DFT results

| Formula | Symmetry | Case | Functional | Remark | Result |
|---|---|---|---|---|---|
| SiSe2 | I4/mcm | - | r2SCAN and r2SCAN+rVV10 | - | electronic permittivity 4.55; ionic permittivity 1.22; refractive index 2.13; birefringence 0.486; reflectance below the gap 0.131; electronic polarisability 11.7 Å³ per formula unit |
| orthorhombic bismuth metasilicate | Cmc2₁, orthorhombic | - | DFT-r2SCAN | - | mean linear thermal expansion at 300 K 5.9 ppm/K; mean linear thermal expansion from 300 to 1000 K 6.9 ppm/K; fully quasi harmonic thermal expansion at 300 K 6.3 ppm/K; mean Gruneisen parameter at 300 K 0.57; thermal pressure at 300 K 1.3 MPa/K; zero point swelling 0.52 % of volume |
| CsTlCo₂Cl₆ | C2/c, monoclinic | - | r2SCAN+U+rVV10 | - | energy above hull 76 meV/atom; density 3.82 g/cm³; formation energy with spin-orbit coupling -1.273 eV/atom |
| BaCuScTeSe₂ | Cmcm, orthorhombic | - | r2SCAN and r2SCAN+rVV10 | - | static dielectric constant 20 |
| NbTi₃C₂N₂ | I4/mmm, tetragonal | - | DFT-PBEsol | - | density of states within about 0.2 eV of the Fermi level 0.346 states/eV per atom; shear modulus (Hill average) 212.0 GPa; Young's modulus (Hill average) 513.9 GPa; elastic constant C11 645.1 GPa; elastic constant C12 121.5 GPa; elastic constant C13 123.6 GPa |
| NaRhF₆ | R-3, rhombohedral | - | DFT (LDA) | doubtful: it includes the strain energy of another functional's geometry | formation energy -1.9 eV per atom |
| TaW₆ | R-3, rhombohedral | - | EAM (force field) | - | shear modulus (Hill average) 142.6 GPa; Young's modulus (Hill average) 367.9 GPa; elastic constant C11 484.4 GPa; elastic constant C12 196.4 GPa; elastic constant C13 192.2 GPa; elastic constant C33 494.4 GPa |
| TiPd₄Au | Cmme, orthorhombic | - | DFT-r2SCAN | - | unscreened plasma energy of free electrons 2.95 eV; least unscreened plasma energy over polarisations 2.11 eV; sunlight absorbed by an opaque piece 36 %; daylight through a 10 nm film 11 %; width of hyperbolic range 0.00 eV; mean interband ε2 from 800 to 2500 nm 49 |
| HfZrO4 | P21/c | interstitial Al | DFT-r2SCAN | - | volume that one added Al atom takes up 6.9 Å³; change of the cell's net moment with one Al atom added 0.00 μB |
| Cs₂TlCu₃O₃ | I-4, tetragonal | - | r2SCAN+U | - | density 5.64 g/cm³; energy above competing phases 43 meV/atom |
| MgSb₄O₁₁ | C2, monoclinic | - | DFT-r2SCAN | - | volume 11 Å³ per atom |
| Y₄Rh₃Au | P4/mmm, tetragonal | - | DFT-r2SCAN | - | interband ε2 (0.5 eV) 59; interband ε2 (0.75 eV) 40; interband ε2 (1 eV) 31; interband ε2 (1.25 eV) 19; interband ε2 (1.5 eV) 15; interband ε2 (2 eV) 7.6 |